PET-OMat-S (machine-learned potential) gives SrPdPb3 (I4mm) a volume of the conventional unit cell of 302.9 Å³ and a number of atoms in the cell of 10. r2SCAN predicts that Fe₁₄GaSi (P4/mmm) has a conventional cell volume of 191.5 Å³ and a number of formula units Z of 1. r2SCAN predicts that SrYSi (I4/mmm) has a unit-cell volume (Z = 4) of 361.3 Å³. r2SCAN predicts that CaYIr₄ (F-43m) has a volume of the unit cell (24 atoms) of 427.2 Å³ and a volume per atom of 17.80 Å³. LDA gives SrPtGe (P2₁3) a volume of the conventional unit cell (12 atoms) of 277.5 Å³. PBE gives HgSb₂O₆ (P-31m) a conventional cell volume of 125.2 Å³ and a number of formula units Z of 1. HSE06 predicts that Ir8Ni (I4/mmm) has a conventional cell volume of 246.1 Å³ and a number of atoms in the cell of 18. r²SCAN+U+rVV10 predicts that Ba₂TiOF₆ (Cc) has a unit-cell volume of 603.6 Å³ and a number of formula units Z of 4. HSE06 gives W₃Mo₃Pt₂ (P-4m2) a volume of the conventional unit cell of 122.5 Å³ and a number of formula units Z of 1. PET-OMat-S (machine-learned potential) predicts that TaVTe₈ (P422) has a conventional cell volume (10 atoms) of 293.9 Å³. MACE-MPA-0 (machine-learned potential) gives TiSiC₂ (P3m1) a unit cell volume (12 atoms) of 142.8 Å³. PBEsol gives HfZrO₄ (hafnium zirconate) (I-4m2) a unit cell volume (12 atoms) of 167.9 Å³. r²SCAN+rVV10 predicts that MgGa2Te4 (I-4) has a unit cell volume of 446.6 Å³, a number of formula units Z of 2 and a volume per atom of 31.90 Å³. r2SCAN predicts that NaInTe₂ (I4/mcm) has a unit-cell volume of 509.3 Å³, a number of atoms in the cell of 16 and a volume per atom of 31.83 Å³. r²SCAN+rVV10 predicts that Mg4Bi3 (I-43d) has a unit cell volume of 717.1 Å³ and a number of atoms in the cell of 28. PBEsol gives AlB2-type NbB2 (P6/mmm) a conventional cell volume (Z = 1) of 27.28 Å³. PBEsol gives CaSrTi2O6 (P4/mmm) a volume of the unit cell (10 atoms) of 115.9 Å³. PBE predicts that CaBi₂ (Cmcm) has a volume of the conventional unit cell of 379.6 Å³, a number of formula units Z of 4 and a volume per atom of 31.64 Å³. r²SCAN+rVV10 gives CrNi₂ (Cmcm) a cell volume of 125.9 Å³ and a number of formula units Z of 4. r²SCAN+rVV10 gives Sn₂SiS₄ (P2₁/c) a conventional cell volume of 683.5 Å³, a number of formula units Z of 4 and a volume per atom of 24.41 Å³. TM gives NaAlSe₂ (I4/mcm) a unit-cell volume of 354.1 Å³ and a number of atoms in the cell of 16. PET-OMat-S (machine-learned potential) gives Ta6NiZn (Pm-3) a unit cell volume (8 atoms) of 135.2 Å³. PBEsol predicts that LiScTe₂ (P3m1) has a volume of the unit cell of 110.0 Å³, a number of atoms in the cell of 4 and a volume per atom of 27.51 Å³. PBEsol predicts that Ti₄SiB₇ (Cmcm) has a unit-cell volume (Z = 4) of 432.0 Å³.